- orthorhombic NiAu5Zn6 [Immm, #71]: r2SCAN meta-GGA states at the Fermi level per eV per atom of its element (Ni 3d) 0.61, states at the Fermi level per eV per atom of its element (Au 5d) 0.056, states at the Fermi level per eV per atom of its element (Zn 3d) 0.005
- monoclinic RbLuGeS3 [P21/m, #11]: HSE06 hybrid DFT calculated band gap 1.76 eV